Na2CdSnTe4 (space group No. 82) was studied in DFT (PBEsol), where its elastic modulus C13 equals 18.67 GPa, its elastic modulus C33 equals 16.30 GPa, its elastic modulus C44 equals 8.04 GPa, its Voigt-Reuss-Hill Poisson ratio ν_VRH equals 0.392, its polycrystalline longitudinal sound velocity equals 2.369 km/s and its transverse wave speed c_T in a polycrystalline solid equals 1.000 km/s.
Within r2SCAN+rVV10, amorphous Si58Al33Ti9 oxide (remark: a learned potential made the glass) is found to have a harmonic specific heat at 100 K of 0.260 J/(g K), a harmonic specific heat at 150 K of 0.415 J/(g K), a harmonic specific heat at 200 K of 0.546 J/(g K), a harmonic specific heat at 250 K of 0.655 J/(g K), a harmonic specific heat at 300 K of 0.744 J/(g K) and a harmonic specific heat at 400 K of 0.877 J/(g K).
Within r2SCAN meta-GGA, V2Rh3Pt3 (space group No. 47) is found to have a DOS at the Fermi level of 0.96 per eV per atom.
K4La3NpSe8 (space group No. 166) was studied in r2SCAN+rVV10, where its maximum phonon wavenumber equals 198 1/cm, its frequency of the highest longitudinal optical (LO) mode at the Γ point equals 198 1/cm, its average phonon frequency ⟨ω⟩ equals 117 1/cm, its θ_D (from mean phonon frequency) equals 224 K, its max. phononic bandgap width equals 0 1/cm and its E_ZPE equals 21.7 meV/atom.
NaPtNpO6 (space group P-31c) was studied in r2SCAN meta-GGA, where its hole eff. mass (ab plane) equals 2.3 m0.
Within r2SCAN meta-GGA, orthorhombic Dy2TiO5 (at a temperature of 300 K) is found to have an intragranular κ_lat along the a axis (grain size 100 nm) of 3.1 W m-1 K-1, a grain-interior phonon thermal conductivity parallel to b at 100 nm grain size of 6.2 W m-1 K-1 and a κ_L along c in a single 100 nm grain of 3.3 W m-1 K-1.
Within r2SCAN+rVV10 shifted to the HSE06 gap, BaIn2Se2S2 (space group No. 66) is found to have a n_a(589 nm) of 2.60, a refractive index n_b at 589 nm of 2.35 and an index of refraction along c at a wavelength of 589 nm of 2.47.
Within r2SCAN meta-GGA, the (0001) surface of Mn3Ni2Cu (space group P-3m1) is found to have a specific surface energy of 1.85 J/m^2.
Within r2SCAN meta-GGA, YZr2Zn9 (space group No. 166) is found to have an Y 4d orbital occupancy per atom of 2.8, an occupied Y 4d band center relative to the Fermi level of -2.13 eV, a Zr 4d orbital occupancy per atom of 3.6, an occupied Zr 4d band center relative to the Fermi level of -1.58 eV, a Zn 3d orbital occupancy per atom of 10 and an occupied Zn 3d band center relative to the Fermi level of -7.51 eV.
Within r2SCAN meta-GGA, LuRu (space group No. 221) is found to have a bulk modulus K of 136 GPa.
K4PaPu3O12 (space group No. 139) was studied in r2SCAN meta-GGA, where its Pu-projected spin moment magnitude from a calculation with spin-orbit coupling equals 2.64 Bohr magnetons and its total spin moment (SOC included) equals 2.84 μB per formula unit.
Within r2SCAN meta-GGA, BaPd4In6 (space group No. 187) is found to have an ε_2^inter(0.5 eV) of 107, an ε_2^inter(0.75 eV) of 76, an ε_2^inter(1 eV) of 39, an ε_2^inter(1.25 eV) of 28, an ε_2^inter(1.5 eV) of 23 and an ε_2^inter(2 eV) of 13.
Within r2SCAN meta-GGA, a Nb5Si3/AlGaSb2(001) Schottky contact is found to have an interface energy of 0.82 J/m^2.
Eu6PoO12 (space group No. 148) was studied in r2SCAN meta-GGA, where its minimum polonium–oxygen bond distance d_min equals 2.06 angstrom and its minimum europium–oxygen bond distance d_min equals 2.24 angstrom.
Within r2SCAN meta-GGA, MoPt2-type VPt2 (space group No. 71) (at a temperature of 600 K) is found to have a v_median of heat carriers along the axis of smallest κ of 1.7 km/s and a median lifetime of heat-carrying phonons along the direction of lowest thermal conductivity of 5.5 ps.
Ba3GeO4 (space group No. 31) was studied in r2SCAN meta-GGA, where its Ba 5p orbital occupancy per atom equals 5.9, its occupied Ba 5p band centre relative to the VBM equals -11.54 eV, its Ge 4s orbital occupancy per atom equals 1.4, its occupied Ge 4s band centre relative to the VBM equals -5.39 eV, its Ge 4p orbital occupancy per atom equals 1.5 and its occupied Ge 4p band centre relative to the VBM equals -2.79 eV.
trigonal CdAs2O6(10-11) grown on trigonal HfS2(0001) was studied in r2SCAN+rVV10, where its W_sep equals 0.31 J/m^2, its shortest distance across the interface equals 2.89 angstrom and its interfacial dipole energy equals 0.32 eV.
Within r2SCAN+rVV10, C5H6BiCl4N (space group No. 9) is found to have a maximum phonon wavenumber of 3379 1/cm and a frequency of the highest longitudinal optical (LO) mode at the Γ point of 3379 1/cm.
Hole-type charge carriers in Ag3SbSe4 (space group No. 121) was studied in r2SCAN + spin-orbit coupling (remark: The undoped crystal's own electrons and holes change the coefficient by 10 μV/K or more up to 10¹⁹ per cm³ at 300 K, up to 10²⁰ at 600 K and up to 10²⁰ at 900 K, and the second set's often at heavier doping and lower temperature too. Those values, of which some even have their sign reversed, hang on the gap, and on giving electrons and holes the same relaxation time. r2SCAN can close a real gap. HSE06 gives these bands a gap of 0.45 eV), where its thermopower S with 1e+18 carriers/cm³ at 600 K equals -41 μV K⁻¹, its thermopower S with 1e+19 carriers/cm³ at 600 K equals 36 μV K⁻¹, its thermopower S with 1e+20 carriers/cm³ at 600 K equals 242 μV K⁻¹ and its thermopower S with 1e+21 carriers/cm³ at 600 K equals 126 μV K⁻¹.
Zn2Si2AsP3 (space group C2) was studied in r2SCAN + spin-orbit coupling, where its undoped thermopower at 900 K with ∇T along the direction of best electrical conduction equals 9 μV K⁻¹, its zero-doping Seebeck coefficient at 900 K in the second most conductive principal direction equals -208 μV K⁻¹ and its thermopower S at 900 K (undoped, direction of third-highest electrical conductivity) equals -31 μV K⁻¹.
Within r2SCAN + spin-orbit coupling, free carriers (electrons) in 2H-tungsten ditelluride (remark: The undoped crystal's own electrons and holes change the coefficient by 10 μV/K or more up to 10¹⁹ per cm³ at 900 K, and the second set's often at heavier doping and lower temperature too. Those values hang on the gap, and on giving electrons and holes the same relaxation time. r2SCAN usually makes a gap too narrow. HSE06 gives these bands a gap of 0.98 eV) is found to have a highest power factor normalised by the relaxation time at 300 K of 27 ×10¹⁰ W/(m K² s), a highest power factor normalised by the relaxation time at 600 K of 62 ×10¹⁰ W/(m K² s) and a highest power factor normalised by the relaxation time at 900 K of 84 ×10¹⁰ W/(m K² s).
Nb(Mo) in ZrMoZn4 (space group No. 216) (on 1 of 4 sublattice sites) was studied in DFT-LDA, where its mean density of states in a window of roughly ±0.4 eV centred on E_F equals 0.767 states/eV per atom.
MnB12H12 (space group No. 12) was studied in r2SCAN+rVV10, where its maximum local spin magnetic moment μ_spin within a sphere equals 3.93 Bohr magnetons.
Within r2SCAN meta-GGA, Hf2SiO6 (space group No. 15) is found to have a mass per unit volume of 8.54 g/cm3, an energy relative to competing phases of 160 meV/atom and a cohesive energy per atom of 7.23 eV atom⁻¹.
Within r2SCAN meta-GGA, Ba2CuAu3As4 (space group No. 115) is found to have a small-sphere absorption in water over the 400–700 nm range of 16 μm²/μm³ and a small-sphere absorption in water over the 700–1350 nm range of 10 μm²/μm³.
Within G0W0+BSE, CaBi2ZrO6 (space group No. 146) is found to have a median of the optical transition energies of 6.199 eV.
Within r2SCAN meta-GGA, Mg3PdPt2 (space group No. 123) is found to have a Pd 4d orbital occupancy per atom of 9.6, an occupied Pd 4d band center relative to the Fermi level of -3.14 eV, a Pt 5d orbital occupancy per atom of 9.4 and an occupied Pt 5d band center relative to the Fermi level of -3.38 eV.
Within r2SCAN+rVV10, tetragonal Pt2Si(112) grown on orthorhombic Sb2S3(100) (remark: this method failed a lab check: work of separation) is found to have a W_sep of 0.79 J/m^2.
Within r2SCAN meta-GGA, Pd2Au3Bi2 (space group No. 2) is found to have a spectral reflectance R(λ) at 450 nm of 57 %, a spectral reflectance R(λ) at 550 nm of 61 %, a spectral reflectance R(λ) at 633 nm of 61 % and a spectral reflectance R(λ) at 650 nm of 61 %.
V(Te) in AgCdAlTe3 (space group No. 8) (Wyck. 2a, frac. coords. 0.5 0 0.26) was studied in r2SCAN+rVV10 with HSE06 band edges, where its zero-phonon transition energy for hole capture by the q = -1 defect equals 0.76 eV, its relaxation energy for hole capture in charge state -1 equals 0.15 eV, its mean phonon energy ħω for hole capture at q = -1 equals 22 meV, its classical NMP hole-capture barrier (initial charge state -1) equals 0.64 eV, its photoluminescence peak energy for radiative recombination of a valence-band hole with the defect in charge state -1 equals 0.61 eV and its luminescence band width at 300 K for capture of a hole by the defect with charge -1 equals 0.21 eV.
Pb2ScBiO6 (space group No. 148) was studied in DFT (PBEsol), where its electron effective mass m* equals 0.54 m0.
Sc3CoSn (space group P63/mmc) was studied in r2SCAN meta-GGA, where its magnetization M equals 0.00 Bohr magnetons per atom.